We ran r2SCAN on Ca$_3$Au$_3$Al in C2/m and found that its resistivity–mean free path product along the worst axis is 38.5 ×10⁻¹⁶ Ω m². When Au$_6$Sn$_2$Si in P2$_1$/c is calculated with r2SCAN, the principal component of the electric field gradient at the tin site is 6.31 ×10²¹ V/m², the EFG asymmetry parameter η at the Sn site is 0.66, the principal component of the electric field gradient at the silicon site is 4.84 ×10²¹ V/m² and the EFG asymmetry parameter η at the Si site is 0.11. When the (10-11) surface of TmMn6Sn6 in P6/mmm is calculated with r2SCAN, the surface energy γ is 0.94 J m⁻². We ran r2SCAN+U on BaCoF$_5$ in P2$_1$2$_1$2$_1$ and found that its antiferromagnetic ordering temperature is 19 K, its mean-field critical temperature is 108 K and its Θ$_{CW}$ is -111 K. We ran PBEsol on Pd2Si3 in P63/mmc (-1.2% uniaxial strain along [0001]) (remark: without LO-TO splitting) and found that its highest Γ-point phonon frequency is 330 cm^-1. When Na$_3$Ca$_3$AlP$_4$ in P6$_3$mc is calculated with r2SCAN (remark: signs depend on the cell's orientation), the electronic contribution to the electro-optic coefficient r33 is -1.98 pm/V, the electronic contribution to the electro-optic coefficient r13 is 1.19 pm/V and the electronic contribution to the electro-optic coefficient r51 is 1.11 pm/V. When HfTi$_5$In$_2$ in I4/mmm is calculated with r2SCAN, the average Bader volume of Hf is 23.3 Å3, the average Bader volume of Ti is 15.3 Å3 and the average Bader volume of In is 25.8 Å3. We ran r2SCAN on inverse spinel MgGa$_2$O$_4$ in Imma (T = 300 K) and found that its κ$_L$ ∥ a (within one 100 nm grain) is 13 W m⁻¹ K⁻¹, its b-axis κ$_{ph}$ within one 100 nm crystallite is 12 W m⁻¹ K⁻¹ and its grain-interior phonon thermal conductivity parallel to c at 100 nm grain size is 11 W m⁻¹ K⁻¹. We ran r2SCAN on YSiO in R-3m and found that its isochoric specific heat capacity (298 K) is 0.469 J/g·K. We ran rev-vdW-DF2 on GeP in R-3m and found that its electronic density of states near the Fermi level (within about 0.2 eV) is 0.079 states/eV per atom. We ran HSE06 on a complex of a B-for-Si substitution and a Sn-for-Ge substitution in zinc-blende SiGe in F-43m (modeled as an ordered alloy) (remark: B_Si–Sn_Ge(-1) can rearrange into a lower defect; shallow levels aren't counted) and found that its only thermodynamically stable charge state is -1 e. We ran HSE06 on Sr$_2$PbNiO$_5$ in Cmc2$_1$ and found that its largest sphere-integrated Ni moment magnitude is 1.64 μB.